Sr<sub>4</sub>CoRe<sub>2</sub>O<sub>12</sub> (space group R-3m); r2SCAN+U; average Bader charge of Sr: 1.67 e; average Bader charge of Co: 1.48 e; average Bader charge of Re: 3.09 e; average Bader charge of O: -1.19 e